LaH$_{2}$F (space group #191); GGA-PBEsol; volume of the conventional unit cell 68.59 Å³; number of atoms in the cell 4
GeSi$_{9}$ (space group #82); r²SCAN; volume of the conventional unit cell 406.9 Å³; number of atoms in the cell 20
NaC2N3 (space group Pnma); GGA-PBEsol; volume of the conventional unit cell 335.7 Å³; number of atoms in the cell 24
lead (space group #225); r2SCANh; volume of the conventional unit cell 123.4 Å³; number of atoms in the cell 4; volume per atom 30.84 Å³
Ba$_{2}$InO$_{2}$N (space group #36); r2SCAN+rVV10; volume of the conventional unit cell (Z = 4) 516.2 Å³
PtAs (platinum arsenide) (space group #194); TM; volume of the conventional unit cell 69.76 Å³; number of atoms in the cell 4
hexagonal vanadium diboride; GGA-PBEsol; volume of the conventional unit cell 22.98 Å³; number of formula units Z 1
Hf2C (space group Fd-3m); r²SCAN; volume of the conventional unit cell (Z = 16) 789.6 Å³
PbSnSSe (space group #166); HSE; volume of the conventional unit cell (hexagonal axes) 645.8 Å³; number of formula units Z 6
PdAs2 (space group Pa-3); PET-OMAD-S (machine-learned potential); volume of the conventional unit cell 215.3 Å³; number of formula units Z 4
α′-CoFe; GGA-PBEsol; volume of the conventional unit cell 22.19 Å³; number of formula units Z 1
intermetallic Au$_{8}$In$_{3}$Sn (space group #160); optPBE-vdW; volume of the conventional unit cell (hexagonal axes, Z = 3) 776.7 Å³
B4 magnesium sulfide; PET-OMAD-S (machine-learned potential); volume of the conventional unit cell (Z = 2) 90.15 Å³; volume per atom 22.54 Å³
rock-salt VN (space group Fm-3m); GGA-PBE; volume of the conventional unit cell 69.70 Å³; number of formula units Z 4
intermetallic V$_{2}$W$_{3}$ (space group #166); r2SCAN+D3(BJ)-ATM; volume of the conventional unit cell (hexagonal axes) 220.1 Å³; number of formula units Z 3; volume per atom 14.67 Å³
TiV5W6 (space group Immm); GGA-PBEsol; volume of the conventional unit cell 344.9 Å³; number of formula units Z 2